Calculated properties

Ti₅NiRu₄ in P4/mmm | r2SCAN | cell volume V: 142.3 Å³ | number of formula units Z: 1 | volume per atom: 14.23 Å³
BaAg₂SiSe₄ in I222 | r2SCAN+rVV10 | unit-cell volume (16 atoms): 412.3 Å³ | volume per atom: 25.77 Å³